formula & space group & system & theory & remark & effective mass of electrons [m0] \\
\hline
ordered MgZr0.5Ti0.5O3 & R3, No. 146 & +2.4% isotropic strain within the (11-20) plane & PBEsol & doubtful & 3.48 \\